Calculated properties

Sn3ZnMg3 (Cmmm) / r²SCAN / average Bader charge of Mg 1.50 e / average Bader charge of Zn -1.08 e / average Bader charge of Sn -1.14 e
YNaCsCl5 (C2/c) / r²SCAN+rVV10 / average Bader charge of Cs 0.88 e / average Bader charge of Na 0.89 e / average Bader charge of Y 2.19 e / average Bader charge of Cl -0.79 e
Ca3Na2Si3O10 (C2/c) / r²SCAN / average Bader charge of Na 0.88 e / average Bader charge of Ca 1.63 e / average Bader charge of Si 3.30 e / average Bader charge of O -1.65 e
Cu6KP2 (P4/mmm) / r²SCAN / average Bader charge of K 0.80 e / average Bader charge of Cu 0.12 e / average Bader charge of P -0.75 e
Pt3HfSc2 (Immm) / r²SCAN / average Bader charge of Sc 1.68 e / average Bader charge of Hf 1.85 e / average Bader charge of Pt -1.74 e
Sr3Ge4Si2 (C2/m) / r²SCAN / average Bader charge of Sr 1.38 e / average Bader charge of Ge -0.78 e / average Bader charge of Si -0.50 e
VWO4 (Pbcn) / r²SCAN+U / average Bader charge of V 1.95 e / average Bader charge of W 2.91 e / average Bader charge of O -1.21 e
C12H12N2O3S (P-1) / r²SCAN+rVV10 / average Bader charge of C 0.17 e / average Bader charge of H 0.07 e / average Bader charge of O -0.71 e / average Bader charge of N -0.44 e / average Bader charge of S 0.11 e
Ag2YGdSe4 (Cmm2) / r²SCAN / average Bader charge of Ag 0.27 e / average Bader charge of Gd 1.88 e / average Bader charge of Y 1.98 e / average Bader charge of Se -1.10 e
In2SrP2 (P6_3/mmc) / r²SCAN+rVV10 / average Bader charge of Sr 1.43 e / average Bader charge of In 0.65 e / average Bader charge of P -1.36 e
Rb2Ni(SeO4)2·6H2O (P2_1/c) / r²SCAN+U / average Bader charge of Rb 0.90 e / average Bader charge of Ni 1.42 e / average Bader charge of H 0.64 e / average Bader charge of Se 2.95 e / average Bader charge of O -1.20 e
Al2Ba5As6 (Pbam) / r²SCAN+rVV10 / average Bader charge of Ba 1.31 e / average Bader charge of Al 1.73 e / average Bader charge of As -1.67 e
Ni2Sc2Si (C2/c) / r²SCAN / average Bader charge of Sc 1.53 e / average Bader charge of Ni -1.16 e / average Bader charge of Si -0.75 e
Cr3NiP6Te2O24 (P1) / r²SCAN+U / average Bader charge of Ni 1.44 e / average Bader charge of Cr 2.02 e / average Bader charge of P 3.88 e / average Bader charge of Te 2.18 e / average Bader charge of O -1.46 e
PdY2Ge (Amm2) / r²SCAN / average Bader charge of Y 1.66 e / average Bader charge of Pd -1.66 e / average Bader charge of Ge -1.66 e
Ir2MgSc3 (P4/mmm) / r²SCAN / average Bader charge of Sc 1.48 e / average Bader charge of Mg -0.49 e / average Bader charge of Ir -1.98 e
BaGeP (P2_1/m) / r²SCAN+rVV10 / average Bader charge of Ba 1.36 e / average Bader charge of Ge -0.13 e / average Bader charge of P -1.24 e
C12H16Br2N4NiO4 (P2_1/c) / r²SCAN+rVV10 / average Bader charge of N -1.33 e / average Bader charge of H 0.32 e / average Bader charge of Ni 1.33 e / average Bader charge of C 0.43 e / average Bader charge of O -1.22 e / average Bader charge of Br -0.73 e
Cr2CoCeO8 (Cm) / r²SCAN+U / average Bader charge of Ce 2.26 e / average Bader charge of Co 1.51 e / average Bader charge of Cr 2.15 e / average Bader charge of O -1.01 e
W2V3Fe3Li4O16 (P1) / r²SCAN+U / average Bader charge of Li 0.90 e / average Bader charge of Fe 1.59 e / average Bader charge of V 1.95 e / average Bader charge of W 3.18 e / average Bader charge of O -1.29 e
ZnIrNiMg (F-43m) / r²SCAN / average Bader charge of Mg 1.60 e / average Bader charge of Ni -0.33 e / average Bader charge of Ir -1.59 e / average Bader charge of Zn 0.32 e
GaIn3F6 (Fmmm) / r²SCAN / average Bader charge of In 0.92 e / average Bader charge of Ga 2.18 e / average Bader charge of F -0.82 e
Sr2RhCuZn6 (Fm-3m) / r²SCAN / average Bader charge of Sr 1.38 e / average Bader charge of Rh -1.13 e / average Bader charge of Cu -0.66 e / average Bader charge of Zn -0.16 e
HoSI (Pmmn) / r²SCAN+rVV10 / average Bader charge of Ho 1.95 e / average Bader charge of S -1.32 e / average Bader charge of I -0.64 e
Zn3PdZr3 (Imm2) / r²SCAN / average Bader charge of Zr 1.19 e / average Bader charge of Pd -1.26 e / average Bader charge of Zn -0.77 e
SnMgRb (C2/m) / r²SCAN / average Bader charge of Rb 0.70 e / average Bader charge of Mg 1.42 e / average Bader charge of Sn -2.12 e
Ca2Ga3Ge (Cm) / r²SCAN / average Bader charge of Ca 1.33 e / average Bader charge of Ga -0.53 e / average Bader charge of Ge -1.07 e
Be2MgRb2Se4 (C2/m) / r²SCAN / average Bader charge of Rb 0.80 e / average Bader charge of Mg 1.68 e / average Bader charge of Be 1.64 e / average Bader charge of Se -1.64 e
AmCm3Zr4O14 (R-3m) / r²SCAN / average Bader charge of Am 2.11 e / ⟨q_Bader⟩(Cm) 2.16 e / average Bader charge of Zr 2.68 e / average Bader charge of O -1.38 e
Bi2InCs3 (Ibam) / r²SCAN+rVV10 / average Bader charge of Cs 0.67 e / average Bader charge of In 0.28 e / average Bader charge of Bi -1.15 e
RhTlK2Br6 (R-3) / r²SCAN+rVV10 / average Bader charge of K 0.87 e / average Bader charge of Tl 0.69 e / average Bader charge of Rh 0.73 e / average Bader charge of Br -0.53 e
GaCuCa (Imm2) / r²SCAN / average Bader charge of Ca 1.35 e / average Bader charge of Cu -0.68 e / average Bader charge of Ga -0.68 e